First-principles data

C10H16O4S2 (#2) was studied in r2SCAN+rVV10 (remark: without LO-TO splitting), where its top zone-centre optical mode equals 3132 cm^-1. BaAgP (#187) was studied in r²SCAN (remark: without LO-TO splitting), where its top zone-centre optical mode equals 216 cm^-1. YNiHgSn2 (#119) was studied in r²SCAN (remark: without LO-TO splitting), where its top zone-centre optical mode equals 207 cm^-1. KTl2TaSe4 (#121) was studied in GGA-PBEsol (remark: without LO-TO splitting), where its top zone-centre optical mode equals 272 cm^-1.